Simulation summary

Formula  Space group  Theory  D_calc [g/cm3]
intermetallic Mg3AuSn  Pmma  r2SCAN  5.97